First-principles data

Task: estimate the r²SCAN+U result for trigonal cobalt aluminum iridium oxide CoAlIrO₆ (P3̄1c).
Answer: net moment 0.00 μB/formula unit

Task: estimate the r2SCAN result for tetragonal La₄O₂Si (I4/mmm).
Answer: magnetic moment per formula unit 0.00 μB

Q: What does OFR2 give for tetragonal Zr-Ta-Fe compound ZrTa₂Fe₃ (P4/mmm)?
A: The magnetic moment is 2.10 μB/formula unit.

Q: What does optB86b-vdW give for orthorhombic Br₂H₂Th (Cmcm)?
A: The total spin moment is 0.00 μB/formula unit.

Task: estimate the r2SCAN result for orthorhombic magnesium zinc arsenide MgZnAs₂ (Pca2₁).
Answer: magnetic moment per formula unit 0.00 μB

Task: estimate the PBE result for BaMnSb2 (I4/mmm).
Answer: total magnetic moment 0.00 μB/formula unit

Q: What does SCAN give for LaCo5Al2 (I4/mmm) (remark: another spin order may be lower)?
A: The total spin moment per formula unit is 4.82 μB.

Task: estimate the BEEF-vdW result for CrCoPt6 (P4mm).
Answer: magnetic moment 0.00 μB per formula unit

Task: estimate the r2SCAN result for Sr2Ta2O5(SO4)2 (Cmce).
Answer: total magnetic moment 0.00 μB/formula unit

Task: estimate the PBEsol result for rhombohedral MgMn₄S₃Se₂ (R3m) (remark: not the ground state).
Answer: magnetic moment 19.66 μB per formula unit

Q: What does r²SCAN+rVV10 give for rhombohedral InSbTe₂ (R3̄m)?
A: The total spin moment is 0.00 μB per formula unit.

Q: What does r2SCAN give for tetragonal HMn₂N (I4̄2d)?
A: The total magnetic moment per formula unit is 0.00 Bohr magnetons.

Task: estimate the PBEsol result for orthorhombic Fe-Cd-In compound FeCdIn₈ (C222) (remark: another spin order may be lower).
Answer: magnetic moment per formula unit 1.66 μB

Q: What does r²SCAN+U+rVV10 give for monoclinic cesium thallium chromium bromide Cs₃Tl₃CrBr₈ (C2/m)?
A: The magnetic moment is 4.00 μB per formula unit.

Q: What does r2SCAN give for rhombohedral yttrium carbide Y₅C (R3̄m)?
A: The total magnetic moment is 0.00 μB/formula unit.

Task: estimate the r2SCAN result for Cs2CrH5 (P4/mmm).
Answer: magnetic moment 0.00 μB/formula unit